Calculated properties

intermetallic Zr2Co3Ga (P63/mmc, #194) / r2SCAN / Néel transition temperature 438 K / magnetic transition temperature from mean-field theory (MFT) 964 K / Weiss constant θ 866 K / spin wave (SW) bandwidth W_SW 719 meV / spin-wave velocity along the fastest direction 22 km s⁻¹ / minimum magnon velocity v_min 15 km s⁻¹
orthorhombic InGaN2 (100) [wurtzite (11-20)] on hexagonal InN (10-10) / r2SCAN+rVV10 with HSE06 band edges / valence band offset (InGaN2 relative to InN) 0.234 eV / conduction band offset (InGaN2 relative to InN) 1.14 eV